First-principles data

MnGeO4 (Cmmm) | r2SCAN+U | percent a-axis strain at 1% volumetric strain: 0.38 | percentage b-axis strain at 1% volumetric strain: 0.40 | percent change in lattice parameter c per 1% change in volume: 0.22
La2AuAl7 (P4mm) | r2SCAN+rVV10 (remark: doubtful: the average over energy may be far from the value at the Fermi level itself, and can even change the other way) | electronic DOS in a window of about ±0.2 eV centered on the Fermi energy: 0.355 states/eV per atom
Ba5(AsO4)3S (P21/m) | r²SCAN | density-of-states mass of conduction electrons: 4.0 m₀ | N_c at 300 K: 2e+20 per cm³ | splitting between the lowest CB and the next like-spin CB: 0.00 eV | energy offset to the CBM of the other spin channel: 3.48 eV | hole eff. mass: 1.9 m₀ | hole DOS mass m_dh: 3.4 m₀
montebrasite (LiAl(PO4)(OH)) | GGA-PBEsol (remark: of the electrons alone, at long wavelengths) | optical refractive index: 1.67 | Δn: 0.0342; vs lab value: refractive index 1.636 (montebrasite, at 589 nm, greatest principal value)